r2SCAN predicts that Cr₄GeC₂S (P6̄m2) has an energy above the convex hull of 11 meV atom⁻¹, an atomisation energy per atom of 4.74 eV atom⁻¹, a DOS(E_F) of 0.32 per eV per atom, a Sommerfeld constant without mass enhancement of 6.00 mJ/(mol K²) and a crystal density of 5.91 g/cm³.

r2SCAN predicts that Er₃Ir₃Ga₈ intermetallic (Immm) (remark: 4f levels left out) has an energy above the convex hull of 62 meV atom⁻¹, a DOS(E_F) of 0.42 per eV per atom, a Sommerfeld constant without mass enhancement of 14.0 mJ/(mol K²), a crystal density of 11.01 g/cm³ and a formation energy E_f calculated with spin–orbit coupling (SOC) of -0.739 eV atom⁻¹.

r2SCAN gives Sr₂Au₃Ge₅ (strontium gold germanide) (Ibam) an energy above the convex hull of 29 meV atom⁻¹, an atomisation energy per atom of 3.78 eV atom⁻¹, a DOS(E_F) of 0.30 per eV per atom, a Sommerfeld constant without mass enhancement of 7.1 mJ/(mol K²), a crystal density of 8.67 g/cm³ and a formation energy E_f calculated with spin–orbit coupling (SOC) of -0.472 eV atom⁻¹.

r2SCAN+rVV10 gives TaHS (P3̄m1) an energy above the convex hull of 0.0 meV atom⁻¹, an atomisation energy per atom of 5.35 eV atom⁻¹, a DOS(E_F) of 0.12 per eV per atom, a Sommerfeld constant without mass enhancement of 0.87 mJ/(mol K²), a crystal density of 8.77 g/cm³ and a formation energy E_f calculated with spin–orbit coupling (SOC) of -0.761 eV atom⁻¹.

r2SCAN gives NbNi₄Zn₃ intermetallic (R3̄m) an energy above the convex hull of 47 meV atom⁻¹, an atomisation energy per atom of 3.89 eV atom⁻¹, a DOS(E_F) of 0.61 per eV per atom, a Sommerfeld constant without mass enhancement of 11.52 mJ/(mol K²) and a crystal density of 8.83 g/cm³.

r2SCAN gives HoPdSn intermetallic (Pnma) (remark: 4f levels left out) an energy above the convex hull of 10 meV atom⁻¹, a DOS(E_F) of 0.41 per eV per atom, a Sommerfeld constant without mass enhancement of 2.91 mJ/(mol K²), a crystal density of 9.95 g/cm³ and a formation energy E_f calculated with spin–orbit coupling (SOC) of -0.976 eV atom⁻¹.

r2SCAN predicts that LaRhPtGa2 (P4/nmm) has an energy above the convex hull of 0.0 meV atom⁻¹, an atomisation energy per atom of 5.17 eV atom⁻¹, a DOS(E_F) of 0.43 per eV per atom, a Sommerfeld constant without mass enhancement of 5.00 mJ/(mol K²), a crystal density of 10 g/cm³ and a formation energy E_f calculated with spin–orbit coupling (SOC) of -1.019 eV atom⁻¹.

r2SCAN gives Sc₂ZnIn intermetallic (Fm3̄m) an energy above the convex hull of 23 meV atom⁻¹, an atomisation energy per atom of 3.44 eV atom⁻¹, a DOS(E_F) of 0.76 per eV per atom, a Sommerfeld constant without mass enhancement of 7.16 mJ/(mol K²) and a crystal density of 5.48 g/cm³.

r2SCAN predicts that VMo₅Cr₄ intermetallic (P4/mmm) has an energy above the convex hull of 161 meV atom⁻¹, an atomisation energy per atom of 4.56 eV atom⁻¹, a DOS(E_F) of 0.48 per eV per atom, a Sommerfeld constant without mass enhancement of 11.3 mJ/(mol K²) and a crystal density of 8.91 g/cm³.

As measured, NbIr (P4/mmm) has a density of 15.2 g/cm³ (L1_0). r2SCAN gives NbIr intermetallic (P4/mmm) an energy above the convex hull of 0.0 meV atom⁻¹, an atomisation energy per atom of 7.37 eV atom⁻¹, a DOS(E_F) of 0.75 per eV per atom, a Sommerfeld constant without mass enhancement of 3.54 mJ/(mol K²), a crystal density of 14.95 g/cm³ and a formation energy E_f calculated with spin–orbit coupling (SOC) of -0.583 eV atom⁻¹.

r2SCAN+U+rVV10 predicts that Tl₃Cu₂NiBr₉ (thallium copper nickel bromide) (P3̄m1) has an energy above the convex hull of 62 meV atom⁻¹, a DOS(E_F) of 0.28 per eV per atom, a Sommerfeld constant without mass enhancement of 9.8 mJ/(mol K²), a crystal density of 6.44 g/cm³ and a formation energy E_f calculated with spin–orbit coupling (SOC) of -0.598 eV atom⁻¹.

r2SCAN predicts that Ba₂Pt₂Cu intermetallic (Immm) has an energy above the convex hull of 68 meV atom⁻¹, an atomisation energy per atom of 4.51 eV atom⁻¹, a DOS(E_F) of 0.33 per eV per atom, a Sommerfeld constant without mass enhancement of 3.85 mJ/(mol K²), a crystal density of 9.63 g/cm³ and a formation energy E_f calculated with spin–orbit coupling (SOC) of -0.613 eV atom⁻¹.